First-principles data

1. trigonal SiB5CP5 (#156), (10-11) surface plane: r2SCAN+rVV10 (remark: may be polar) surface energy per unit area 2.45 J m-2